First-principles data

Within DFT (r2SCAN), hexagonal Na5Ir3O12 (P-6) (remark: the magnetic order is undecided) is found to have a total magnetic moment of 2.0 μB per formula unit.

RbBiF4 (P4/mmm) was studied in DFT (r2SCAN), where its total magnetic moment equals 0.00 μB per formula unit.

Within DFT (PBEsol), FeNi2Ag (R-3m) (remark: another spin order may be lower) is found to have a total magnetic moment of 3.83 μB per formula unit.

Within DFT (r2SCAN), monoclinic RaSrCuO3 (C2/m) is found to have a total magnetic moment of 0.00 μB per formula unit.

orthorhombic Ag2UW2O10 (Pnma) was studied in DFT (r2SCAN), where its total magnetic moment equals 0.00 μB per formula unit.

orthorhombic KFeTi2O6 (Amm2) was studied in DFT (r2SCAN), where its total magnetic moment equals 0.00 μB per formula unit.

Within DFT (r2SCAN), UAg2Si2 (I4/mmm) is found to have a total magnetic moment of 0.00 μB per formula unit.

Within DFT (PBE), rhombohedral sodium cyanate (R3m) is found to have a total magnetic moment of 0.00 μB per formula unit.

tetragonal Ta3Cu2 (I4/mmm) was studied in DFT (r2SCAN), where its total magnetic moment equals 0.00 μB per formula unit.

Within hybrid DFT (HSE06), orthorhombic In3AlO6 (Pnma) is found to have a total magnetic moment of 0.00 μB per formula unit.

orthorhombic SrPb3S4 (Cmmm) was studied in r²SCAN+rVV10, where its total magnetic moment equals 0.00 μB per formula unit.

Within r²SCAN+rVV10, cubic Ba4AsSe3 (Pm-3m) is found to have a total magnetic moment of 1.00 μB per formula unit.